When Sr2Ta5O9 (P4/mmm) is calculated with r²SCAN, the atomic volume is 12.9 Å^3/atom.
When YNi2Cu10 (Fmmm) is calculated with r²SCAN, the partial DOS of Y 4d states at EF per eV and Y atom is 0.74, the partial DOS of Ni 3d states at EF per eV and Ni atom is 0.82 and the partial DOS of Cu 3d states at EF per eV and Cu atom is 0.13.
When Ho6CoBi2 (P-62m) is calculated with r2SCAN+rVV10 (remark: 4f levels left out), the DOS at EF with SOC is 0.60 per eV per atom.
We ran r2SCAN with HSE06 band edges on Al on Sn's site in Ba2Sn3O8 (C2/m) (site 2a at 0 0 0) and found that its number of unpaired electrons in the +1 charge state is 0.00, its number of unpaired electrons in the 0 charge state is 1 and its number of unpaired electrons in the -1 charge state is 0.00.
We ran r²SCAN on Zn3Al2Se6 (R3) and found that its modulus of rigidity is 26.0 GPa, its Young modulus is 65.6 GPa, its Poisson coefficient is 0.26, its theoretical density is 4.56 g/cm3, its B is 46.0 GPa and its Ranganathan–Ostoja-Starzewski anisotropy index is 0.20.
We ran r²SCAN on the (101) surface of NiPt2 (I4/mmm) (ending in half a plane of Ni over Pt) and found that its local moment on the nickel atoms nearest the surface is 1.17 μ_B and its local moment on the platinum atoms nearest the surface is 0.36 μ_B.
When the ZrPd3/β-Ga2O3(100) metal-semiconductor junction is calculated with r2SCAN with HSE06 band edges (remark: this method failed its lab check), the Schottky barrier to the conduction band is 0.39 eV and the Schottky barrier to the valence band is 3.79 eV.
We ran r²SCAN on ZnTaO3F (P-1) and found that its EFG Vzz (Zn) is -10.7 ×10²¹ V/m², its EFG asymmetry parameter η at the Zn site is 0.31, its magnitude of the Zn quadrupole coupling constant is 31.4 MHz, its maximum zinc nuclear quadrupole resonance (NQR) frequency is 9.26 MHz, its EFG Vzz (Ta) is 12.2 ×10²¹ V/m² and its EFG asymmetry parameter η at the Ta site is 0.42.